At the r2SCAN level, LiHoSe₂ in #166 (remark: 4f levels left out) shows a pressure derivative of the band gap of -91.3 meV/GPa, a theoretical volumetric deformation potential of the energy gap of 4.04 eV, a theoretical direct-gap volume deformation potential aV of 2.17 eV and a bulk modulus of 44.3 GPa.